Simulation summary

| compound | space group | method | volume of the conventional unit cell (36 atoms) [Å³] | volume per atom [Å³] |
|---|---|---|---|---|
| triclinic Lu7BiMo4O24 | P1, #1 | r2SCAN+U | 447.8 | 12.44 |